Computed values

formula & symmetry & theory & average bond length from Ca to its 3 closest atoms [Å] \\
\hline
As1 Ca4 I2 P1 & P2/m & DFT (PBEsol) & 2.852 \\